r2SCAN meta-GGA predicts that Nb4Rh3Ir (No. 47) has an energy above hull of 45 meV/atom, a cohesive energy of 6.64 eV/atom, a states at Fermi level of 0.79 per eV per atom, an unenhanced Sommerfeld coefficient of 14.88 mJ/(mol K²), a density of 11.55 g/cm³ and a formation energy with spin-orbit coupling of -0.488 eV/atom. r2SCAN meta-GGA gives BaNdGaO4 (P212121) an isochoric heat capacity (50 K) of 32.2 J/(mol K), an isochoric heat capacity (100 K) of 75.6 J/(mol K), an isochoric heat capacity (200 K) of 122.5 J/(mol K), an isochoric heat capacity (298 K) of 144.2 J/(mol K), an isochoric heat capacity (600 K) of 165.2 J/(mol K) and an isochoric heat capacity (1000 K) of 170.8 J/(mol K). r2SCAN meta-GGA gives Sc2VIr5B2 (No. 127) an energy above hull of 19 meV/atom, a cohesive energy of 6.93 eV/atom, a states at Fermi level of 0.24 per eV per atom, an unenhanced Sommerfeld coefficient of 5.6 mJ/(mol K²), a density of 13.87 g/cm³ and a formation energy with spin-orbit coupling of -0.838 eV/atom. PBEsol+DMFT predicts that WC-type ruthenium monoboride (RuB) has an electronic heat capacity coefficient γ of 1.384 mJ/(mol K²). r2SCAN, quasi-harmonic to first order, at constant pressure, with the electrons' part, if any gives Gd3MgO (No. 221) a heat capacity at constant pressure at 300 K by r2SCAN of 122.5 J/(mol K). r2SCAN meta-GGA gives V6MnGa5 (Cmmm) an energy above hull of 12 meV/atom, a cohesive energy of 4.08 eV/atom, a states at Fermi level of 0.35 per eV per atom, an unenhanced Sommerfeld coefficient of 9.8 mJ/(mol K²) and a density of 6.96 g/cm³. PBEsol+DMFT gives Y2Ir2Co (No. 71) (at 5 GPa) an electronic heat capacity coefficient γ of 42.510 mJ/(mol K²). r2SCAN meta-GGA predicts that ScZr2Rh4Zn (R-3m) has an energy above hull of 24 meV/atom, a cohesive energy of 5.72 eV/atom, a states at Fermi level of 0.60 per eV per atom, an unenhanced Sommerfeld coefficient of 11.36 mJ/(mol K²) and a density of 8.99 g/cm³. r2SCAN meta-GGA predicts that D8m pentatungsten trisilicide (W5Si3) has a heat capacity at constant pressure at 300 K of 183.2 J/(mol K), a specific heat at 300 K of 0.183 J/(g K) and an electrons part of heat capacity of 2.4 J/(mol K). In experiments on it, the heat capacity is 181.38 J/(mol K) (298.15 K). r2SCAN meta-GGA gives Mg4AgIn7 (No. 12) an energy above hull of 43 meV/atom, a cohesive energy of 2.28 eV/atom, a states at Fermi level of 0.37 per eV per atom, an unenhanced Sommerfeld coefficient of 10.4 mJ/(mol K²) and a density of 6.09 g/cm³. r2SCAN meta-GGA predicts that BeB2C2 (No. 59) has an isochoric heat capacity (50 K) of 1.0 J/(mol K), an isochoric heat capacity (100 K) of 7.5 J/(mol K), an isochoric heat capacity (200 K) of 32.0 J/(mol K), an isochoric heat capacity (298 K) of 55.0 J/(mol K), an isochoric heat capacity (600 K) of 95.5 J/(mol K) and an isochoric heat capacity (1000 K) of 112.5 J/(mol K). r2SCAN+rVV10 predicts that RhSbS4 (No. 12) has an isochoric heat capacity (50 K) of 21.6 J/(mol K), an isochoric heat capacity (100 K) of 63.6 J/(mol K), an isochoric heat capacity (200 K) of 115.2 J/(mol K), an isochoric heat capacity (298 K) of 132.0 J/(mol K), an isochoric heat capacity (600 K) of 145.2 J/(mol K) and an isochoric heat capacity (1000 K) of 148.2 J/(mol K).